Computed values

| crystal | symmetry | functional | result |
|---|---|---|---|
| C14H8N2S2 | P21/c | r2SCAN+rVV10 | S 3p orbital occupancy per atom 3.8; band center ε_3p − E_VBM of occupied S states -3.58 eV |
| Pmmn Ag3Sn(100) on Fm-3m Cu(100), fit 4 | - | r2SCAN+rVV10 | separation work 2.47 J m-2; shortest distance across the interface 2.63 Å; work function difference (Ag3Sn minus Cu) -0.0920 eV |
| SnGeF6 | C2/c | r²SCAN | main component Vzz of the EFG tensor at Sn -10.0 ×10²¹ V/m²; EFG asymmetry parameter η at the Sn site 0.12; main component Vzz of the EFG tensor at Ge -6.90 ×10²¹ V/m²; EFG asymmetry parameter η at the Ge site 0.76; magnitude of the Ge quadrupole coupling constant 32.7 MHz; position of the highest-frequency peak in the germanium NQR spectrum 5.19 MHz |
| YNiIO6 | P312 | r²SCAN | magnetization M 0.0 Bohr magnetons per atom |